Within r²SCAN, HfCoB3 [Cmcm] is found to have a cell volume V (Z = 4) of 181.6 Å³.

Zr2Hf2CoIrSi4 [C222] was studied in HSE12s, where its cell volume V equals 341.1 Å³ and its number of formula units Z equals 2.

Co3PdGeSi3 [R3] was studied in r²SCAN, where its cell volume V (hexagonal axes) equals 281.9 Å³ and its number of atoms in the cell equals 24.

In4Bi3Sb [P-43m] was studied in r²SCAN, where its cell volume V (8 atoms) equals 301.8 Å³ and its volume per atom equals 37.72 Å³.

Within PET-MAD-S 1.6 (machine-learned potential), Ga4AlSb5 [R3m] is found to have a cell volume V (hexagonal axes, 30 atoms) of 871.0 Å³.

Within WC, NiAuPd2In2 [P3m1] is found to have a cell volume V (Z = 1) of 97.09 Å³ and a volume per atom of 16.18 Å³.

RuIr [P4/mmm] was studied in CHGNet 0.3.0 (machine-learned potential), where its cell volume V equals 28.43 Å³, its number of atoms in the cell equals 2 and its volume per atom equals 14.21 Å³.

Within GGA-PBEsol, AlWRuC [P-6m2] is found to have a cell volume V (Z = 2) of 96.85 Å³ and a volume per atom of 12.11 Å³.

Within PBE+D3(BJ), Ag7In3 [P3m1] is found to have a cell volume V of 190.7 Å³ and a number of atoms in the cell of 10.

Within MACE-MPA-0 (machine-learned potential), InScO2 [P63/mmc] is found to have a cell volume V of 118.3 Å³ and a number of atoms in the cell of 8.

FeB [P-6m2] was studied in SCAN+rVV10, where its cell volume V (Z = 1) equals 15.84 Å³ and its volume per atom equals 7.919 Å³.

HfZrSi4 [Pmma] was studied in PET-MAD-S 1.6 (machine-learned potential), where its cell volume V equals 197.0 Å³, its number of formula units Z equals 2 and its volume per atom equals 16.42 Å³.

Sr2CaMg3 [P4/mmm] was studied in r²SCAN, where its cell volume V (6 atoms) equals 210.4 Å³.

AsTe2 [C2] was studied in r2SCAN+rVV10, where its cell volume V equals 760.3 Å³ and its number of formula units Z equals 8.

chalcopyrite silver indium ditelluride was studied in HSE, where its cell volume V (Z = 4) equals 547.2 Å³.

Within SevenNet-l3i5+D3(BJ) (machine-learned potential), Pb2ZrTiO6 (lead zirconate titanate 50/50) [R3m] is found to have a cell volume V (hexagonal axes, 30 atoms) of 409.6 Å³.